Calculated properties

DD-RSH-CAM gives Sb at the Ge position in zinc-blende Ge0.5Si0.5 (remark: further charges may be stable) a charge-state transition level (+/0) referenced to the VBM of 0.98 eV and a charge-state transition level (+/0) under the CBM of 0.02 eV. r²SCAN+rVV10 gives the (0 1 3) facet of ordered Ta0.5Nb0.5As (Imm2) an E_surf of 2.28 J/m^2. DFT-r2SCAN gives Ta2Co9Ga intermetallic (P-3m1) a volume of 11.7 Å3/atom. r²SCAN with HSE06 band edges gives interstitial Mg in antifluorite Mg2Sn (Fm-3m) (in the growth that favours it most) (remark: further charges may be stable) a defect formation energy at mid-gap of 0.93 eV. r²SCANh predicts that Ag8AsP7N16 (P-4) has a theoretical band gap of 2.94 eV. r²SCAN+rVV10 gives ReK2Cl5F (I4mm) a Néel transition temperature of 14 K, a mean-field transition temperature TMF of 35 K, a TCW of -74 K, a magnon bandwidth of 9.4 meV and a speed of the fastest magnons of 6.9 km s⁻¹. DFT-r2SCAN gives the calcium yttrium ruthenium silicide CaYRu2Si4 (Pm) a stiffness coefficient c44 of 69.3 GPa, a stiffness coefficient c55 of 47.7 GPa, a stiffness coefficient c66 of 72.9 GPa, a stiffness coefficient c15 of -6.8 GPa, a stiffness coefficient c25 of 16.4 GPa and a stiffness coefficient c35 of -14.4 GPa. r²SCAN+rVV10 predicts that MoTeS4 (P2/m) (ε_biax = +1% in the (100) plane) has a softest optical mode frequency at q = 0 (negative if unstable) of 82.74 cm-1. DFT-r2SCAN predicts that the magnesium cobalt boride Mg2CoB6 (Pbam) has a formation energy from the elements of -0.24 eV per atom. Boltzmann equation in r²SCAN+rVV10 predicts that the cesium potassium antimonide CsKSb (Pnma) (temperature: 300) has an isotropically averaged lattice contribution to the thermal conductivity at 300 K (vdW-corrected r2SCAN) of 0.39 W m⁻¹ K⁻¹, a lowest principal lattice thermal conductivity at 300 K from the phonon Boltzmann equation with r2SCAN force constants of 0.28 W m⁻¹ K⁻¹, a max-to-min anisotropy ratio of the phonon thermal conductivity at 300 K from r²SCAN BTE calculations of 1.69, a mean fractional phonon linewidth at T = 300 K from r²SCAN Boltzmann transport calculations of 4.64 % and an off-diagonal fraction κOD/κL at 300 K (BTE, r2SCAN) of 25.90 %. DFT-PBEsol gives the cesium vanadium sulfide CsVS2 (C2/c) (remark: without LO-TO splitting) a highest-frequency Γ mode without LO–TO splitting of 469 cm-1. DFT-HSE06 gives the neutral W vacancy (next to 8 Mo) in W3Mo4 intermetallic (I4/mmm) (periodic cell with 35 atoms) a density of electronic states g(E) within roughly 0.4 eV on either side of the Fermi level of 0.429 states/eV per atom. DFT-PBEsol predicts that AuLiCu2 intermetallic (P4/mmm) has a volume of 12.8 Å3/atom. SevenNet-0 (machine-learned potential) gives KB2SbO6 (R-3) a formation energy from the elements of -2.08 eV per atom. DFT-r2SCAN predicts that Co8Ir2Pd9Sn intermetallic (P4/mmm) (remark: the magnetic order is undecided) has a net spin moment of 0.00 μ_B/atom. DFT-r2SCAN predicts that Y2PdSn3 intermetallic (Cm) has a colour parameter L* of 79, a colour parameter a* of -2, a b* of 2 and a chroma C* of 3.